When Sc2CuN (P4/mmm) is calculated with PBEsol, the smallest principal value of the phonon-limited resistivity tensor at 300 K is 16.96 μΩ cm, the electrical resistivity anisotropy ratio (max/min) is 35.41, the electron-phonon resistivity at 77 K in the Ziman approximation is 2.08 μΩ cm, the phonon-limited (1/ρ)(dρ/dT) at T = 300 K is 0.432 % per K, the τ_Drude(300 K) is 17.1 fs and the DFT-PBEsol intraband plasma frequency is 3.38 eV.
We ran r2SCAN on Zr2TiC3 (#164) and found that its smallest principal value of the phonon-limited resistivity tensor at 300 K is 16.32 μΩ cm.
When Fe4Ni (#166) is calculated with PBEsol, the smallest principal value of the phonon-limited resistivity tensor at 300 K is 5.89 μΩ cm, the average phonon-limited current spin polarization is 88 %, the magnitude of the average transport spin polarization (electron–phonon scattering only) is 88 % and the max. current spin polarization P_max over all directions (e–ph scattering only) is 89 %.
When MnCoAs (#216) is calculated with PBEsol, the smallest principal value of the phonon-limited resistivity tensor at 300 K is 46.00 μΩ cm, the average phonon-limited current spin polarization is 100 %, the magnitude of the average transport spin polarization (electron–phonon scattering only) is 100 % and the max. current spin polarization P_max over all directions (e–ph scattering only) is 100 %.